At the DFT (r2SCAN) level, Mg4VPAs6 (Cm) shows a volume of the unit cell (Z = 2) of 593.1 Å³.

At the N12 level, SnZn2HgS4 (P-42m, no. 111) shows a volume of the unit cell of 190.1 Å³ and a number of atoms in the cell of 8.

According to DFT (r2SCAN), LiSr2Mg2AlN4 (P1, no. 1) has a volume of the unit cell of 405.9 Å³ and a number of formula units Z of 3.

At the r2SCAN+D4 level, Hg3ZnTe4 (Amm2, no. 38) shows a volume of the unit cell of 532.2 Å³ and a number of formula units Z of 2.

According to DFT (r2SCAN), HfZr2Pt2NiAl3 (Ima2, no. 46) has a volume of the unit cell (Z = 4) of 612.3 Å³.

According to DFT (PBE), smithsonite (ZnCO3) (R-3c) has a volume of the unit cell (hexagonal axes, Z = 6) of 295.7 Å³.

According to PET-MAD-S 1.6 (machine-learned potential), AlIn3P3Sb (Pm, no. 6) has a volume of the unit cell of 210.4 Å³, a number of atoms in the cell of 8 and a volume per atom of 26.30 Å³.

At the r2SCAN+rVV10 level, Cs5Se2I (I4/mcm, no. 140) shows a volume of the unit cell of 1455 Å³ and a number of atoms in the cell of 32.

At the DFT (PBEsol) level, KAgZn3O4 (Cm, no. 8) shows a volume of the unit cell of 239.5 Å³, a number of atoms in the cell of 18 and a volume per atom of 13.31 Å³.

At the r2SCAN+rVV10 level, RbCdCl3 (rubidium cadmium chloride) (Pnma, no. 62) shows a volume of the unit cell (20 atoms) of 531.6 Å³.

At the rev-vdW-DF2 level, VS2 (P-6m2) shows a volume of the unit cell (9 atoms) of 157.7 Å³.

According to SevenNet-0+D3(BJ) (machine-learned potential), CsLiTa2O6 (Pmm2) (remark: doubtful: it relaxed to a cell whose proportions differ from the given one's by over 8%) has a volume of the unit cell (10 atoms) of 163.9 Å³.

At the DFT (r2SCAN) level, La6Rh4Pd (I-42m) shows a volume of the unit cell (Z = 2) of 562.8 Å³ and a volume per atom of 25.58 Å³.

According to r2SCAN+rVV10, C5H4Cl2Cu3N3 (P21/m, no. 11) has a volume of the unit cell of 411.7 Å³ and a number of atoms in the cell of 34.

According to DFT (PBEsol), Ba2Ag2CS (P-6m2) has a volume of the unit cell of 138.2 Å³ and a number of atoms in the cell of 6.

At the r2SCAN+rVV10 level, K2CaF4 (Fd-3m, no. 227) shows a volume of the unit cell of 1085 Å³ and a number of formula units Z of 8.

At the DFT-LDA level, Si4GeC3 (P-43m, no. 215) shows a volume of the unit cell of 98.11 Å³ and a number of formula units Z of 1.

According to DFT (PBEsol), Ta2GeTe (Imm2) has a volume of the unit cell of 151.6 Å³ and a number of atoms in the cell of 8.

At the DFT (r2SCAN) level, BaCaZr2O6 (Fm-3m) shows a volume of the unit cell of 576.2 Å³ and a number of formula units Z of 4.

According to PET-OMAD-S (machine-learned potential), palladinite (palladium oxide) has a volume of the unit cell of 49.24 Å³, a number of atoms in the cell of 4 and a volume per atom of 12.31 Å³.

At the PET-OMat (a learned potential that was trained on PBE), at its own relaxed structure and not DFT's level, B1 magnesium sulfide shows a volume of the unit cell of 142.7 Å³ and a number of atoms in the cell of 8.

According to DFT (PBEsol), Y2NiPdAs2 (Pmc21, no. 26) has a volume of the unit cell (12 atoms) of 222.5 Å³ and a volume per atom of 18.54 Å³.

At the r2SCAN+rVV10 level, BaSc2Te4 (Pnma, no. 62) shows a volume of the unit cell of 891.8 Å³, a number of formula units Z of 4 and a volume per atom of 31.85 Å³.

At the DFT (r2SCAN) level, PbSn2Te3 (P-3m1) shows a volume of the unit cell of 199.1 Å³ and a number of atoms in the cell of 6.

At the PET-OMat-S (machine-learned potential) level, ScPdSn2 (P4/nmm, no. 129) shows a volume of the unit cell (8 atoms) of 170.4 Å³ and a volume per atom of 21.30 Å³.

According to PET-OMAD-S (machine-learned potential), ZrTiC2 (P4/mmm, no. 123) has a volume of the unit cell of 45.64 Å³ and a number of formula units Z of 1.

At the DFT (r2SCAN) level, Y2MgPt4Ge3 (P-4m2) shows a volume of the unit cell of 185.2 Å³ and a number of formula units Z of 1.

At the DFT (PBEsol) level, MgZnC2N4 (I212121, no. 24) shows a volume of the unit cell of 430.8 Å³ and a number of formula units Z of 4.

According to SOGGA, Nb4CN2 (I-4m2, no. 119) has a volume of the unit cell of 165.2 Å³, a number of atoms in the cell of 14 and a volume per atom of 11.80 Å³.

At the r2SCAN+rVV10 level, ordered GaSe0.25S0.75 (P3m1, no. 156) shows a volume of the unit cell of 178.7 Å³, a number of atoms in the cell of 8 and a volume per atom of 22.34 Å³.

According to DFT (r2SCAN), ReNi2P3 (P-6m2) has a volume of the unit cell (6 atoms) of 78.00 Å³.

At the DFT (r2SCAN) level, PtSc6Cl10 (P-1, no. 2) shows a volume of the unit cell of 410.7 Å³, a number of formula units Z of 1 and a volume per atom of 24.16 Å³.